{"compound": "In2GaAl2N5", "space_group": "Imm2", "method": "r2SCAN", "cell volume V (20 atoms) [Å³]": 250.0}
{"compound": "La8YGa7O24", "space_group": "R-3", "method": "HSE06", "unit cell volume (hexagonal axes) [Å³]": 1460, "number of formula units Z": 3, "volume per atom [Å³]": 12.17}
{"compound": "Y3N2", "space_group": "R-3m", "method": "r2SCAN", "unit cell volume (hexagonal axes) [Å³]": 277.8, "number of formula units Z": 3}
{"compound": "L21 Co2VGa", "method": "BLYP", "cell volume V (16 atoms) [Å³]": 199.2, "volume per atom [Å³]": 12.45}
{"compound": "Cd4MnS4Se", "space_group": "I-4", "method": "MACE-MPA-0 (machine-learned potential)", "cell volume V (Z = 2) [Å³]": 522.0}
{"compound": "cubic Laves phase lanthanum dialuminide", "space_group": "#227", "method": "HSE06+D3", "unit-cell volume [Å³]": 508.1, "number of atoms in the cell": 24}
{"compound": "cesium potassium rubidium sulfide Cs2KRbS2", "space_group": "#115", "method": "r2SCAN+rVV10", "cell volume V [Å³]": 241.3, "number of formula units Z": 1, "volume per atom [Å³]": 40.21}
{"compound": "magnesium technetium arsenide MgTcAs", "space_group": "#129", "method": "r2SCAN", "cell volume V (Z = 2) [Å³]": 104.8}
{"compound": "K2PdPt2Te4", "space_group": "Fmmm", "method": "HSE06", "cell volume V [Å³]": 1152, "number of formula units Z": 4}
{"compound": "sodium lithium telluride NaLiTe", "space_group": "#129", "method": "PBE+SOC", "cell volume [Å³]": 152.0, "number of formula units Z": 2}
{"compound": "Cd2SSe", "space_group": "#123", "method": "PET-OMat-S (machine-learned potential)", "unit-cell volume [Å³]": 89.25, "number of formula units Z": 1, "volume per atom [Å³]": 22.31}
{"compound": "Ca(SCN)Cl", "space_group": "#62", "method": "r2SCAN+rVV10", "unit-cell volume (Z = 4) [Å³]": 374.0, "volume per atom [Å³]": 18.70}
{"compound": "NaLi3Np2S6", "space_group": "C2/m", "method": "r2SCAN", "volume of the conventional unit cell (24 atoms) [Å³]": 497.3}
{"compound": "thorium silver arsenide ThAg2As2", "space_group": "#164", "method": "r2SCAN", "conventional cell volume [Å³]": 114.2, "number of formula units Z": 1, "volume per atom [Å³]": 22.84}
{"compound": "Ti2Co3Sn2", "space_group": "R3m", "method": "r2SCAN", "unit cell volume (hexagonal axes) [Å³]": 318.2, "number of formula units Z": 3}
{"compound": "Ni-Ag-Al compound NiAgAl2", "space_group": "#160", "method": "PET-OMat-S (machine-learned potential)", "cell volume (hexagonal axes) [Å³]": 180.0, "number of formula units Z": 3, "volume per atom [Å³]": 15.00}